Simulation summary

When PdAl$_2$ (space group #189) is calculated with DFT (LDA), the unit-cell volume (9 atoms) is 131.5 Å³. When cubic VC is calculated with PET-MAD-S 1.6 (machine-learned potential), the unit-cell volume (8 atoms) is 71.19 Å³. We ran SevenNet-0 (machine-learned potential) on BaCu3Si (space group P4/nmm) and found that its unit-cell volume (Z = 2) is 193.6 Å³. We ran MACE-MPA-0 (machine-learned potential) on BiNbSe$_4$ (space group #65) and found that its conventional cell volume (12 atoms) is 344.0 Å³. When MoGeAs (space group #8) is calculated with DFT-r2SCAN, the conventional cell volume is 202.3 Å³ and the number of formula units Z is 4. We ran DFT-HSE06 on Nb3Mn (space group P4/nmm) (remark: not the ground state) and found that its unit cell volume is 140.5 Å³ and its number of atoms in the cell is 8. When MnAg$_3$S$_4$ (space group #121) is calculated with DFT-r2SCAN, the volume of the conventional unit cell (Z = 2) is 346.2 Å³ and the volume per atom is 21.64 Å³. When CuCdO2 (space group P2/c) is calculated with r²SCAN+U, the unit-cell volume (Z = 18) is 838.8 Å³ and the volume per atom is 11.65 Å³. We ran DFT-r2SCAN on CuIr3 (space group Pm-3m) and found that its cell volume is 55.22 Å³ and its number of atoms in the cell is 4. When BiYO$_2$Te (space group #107) is calculated with DFT-PBE, the unit cell volume is 203.2 Å³, the number of atoms in the cell is 10 and the volume per atom is 20.32 Å³. When VNi (space group R-3m) is calculated with DFT-PBEsol, the conventional cell volume (hexagonal axes) is 69.53 Å³, the number of atoms in the cell is 6 and the volume per atom is 11.59 Å³. We ran MS2 on Ti2Al (space group P63/mmc) and found that its unit cell volume (Z = 2) is 98.20 Å³. We ran PBE+D3(BJ) on Nb$_3$Se$_2$S$_4$ (space group #1) and found that its unit-cell volume (9 atoms) is 174.5 Å³ and its volume per atom is 19.39 Å³. We ran DFT (LDA) on In$_4$PAs$_3$ (space group #25) and found that its cell volume V is 212.6 Å³ and its number of formula units Z is 1. We ran DFT-r2SCAN on CsCl-type RhAl and found that its unit cell volume (2 atoms) is 26.40 Å³. When orthorhombic GeS is calculated with MS2, the unit cell volume (Z = 4) is 164.7 Å³.